Simulation summary

crystal	symmetry	theory	result
rhombohedral Ca₂Co₃Cu	R3̄m	r2SCAN meta-GGA	unit-cell volume (hexagonal axes, 18 atoms) 288.5 Å³
monoclinic AlBLi₂S₄	Pc	DFT (PBE)	cell volume (Z = 2) 282.9 Å³; volume per atom 17.68 Å³
hexagonal Ru₃Si₂Th	P6₃/mcm	r2SCAN meta-GGA	unit cell volume (12 atoms) 195.7 Å³; volume per atom 16.31 Å³
BaAs2P	C2/m	PET-OMAD-S (machine-learned potential)	volume of the unit cell 417.0 Å³; number of atoms in the cell 16
orthorhombic NbO₆ScSn₂	Amm2	r2SCAN meta-GGA	cell volume 280.8 Å³; number of atoms in the cell 20
AgCuF6	R-3	SevenNet-0+D3(BJ) (machine-learned potential)	volume of the conventional unit cell (hexagonal axes) 311.2 Å³; number of formula units Z 3
cubic CaO₆PbTiZr	F4̄3m	SevenNet-0 (machine-learned potential)	cell volume 534.1 Å³; number of formula units Z 4
monoclinic C₃Ta₂Zr	C2/c	PET-MAD-S 1.6 (machine-learned potential)	unit cell volume 281.3 Å³; number of formula units Z 4
NaCu2ScSi2Se6	C2	r2SCAN+rVV10	volume of the unit cell (24 atoms) 567.8 Å³; volume per atom 23.66 Å³
tetragonal GaPd₂Sc	P4/mmm	rev-vdW-DF2	volume of the unit cell 65.39 Å³; number of formula units Z 1
wurtzite gallium phosphide	-	WC	unit cell volume (Z = 2) 81.97 Å³
rhombohedral Cu₂FP	R3̄m	DFT (PBEsol)	unit cell volume (hexagonal axes) 146.1 Å³; number of atoms in the cell 12
brookite titanium dioxide	Pbca	rigid-ion Morse (force field)	cell volume V (24 atoms) 259.4 Å³; volume per atom 10.81 Å³
tetragonal Ba₂GeHfO₆	P4/mmm	r2SCAN meta-GGA	cell volume 131.4 Å³; number of atoms in the cell 10; volume per atom 13.14 Å³
Ti9W4Co	P63/mmc	r2SCAN meta-GGA	conventional cell volume 472.1 Å³; number of formula units Z 2
tetragonal O₄Pb₂Zr	P4₂/mbc	HSE06 hybrid DFT	conventional cell volume 514.1 Å³; number of formula units Z 4